r2SCAN+U+rVV10 run on alpha-VO(SO4) in P4/n, No. 85 finished: vibrational free energy (50 K) = 97 meV/atom, vibrational free energy (100 K) = 96 meV/atom, vibrational free energy (200 K) = 89 meV/atom, vibrational free energy (298 K) = 77 meV/atom, vibrational free energy (600 K) = 8 meV/atom, vibrational free energy (1000 K) = -133 meV/atom